1. MgMoTeO6 (P312), on the lattice of MgMnTeO6: PBEsol min. optical phonon freq. at Γ (imag. as negative) -40.33 cm^-1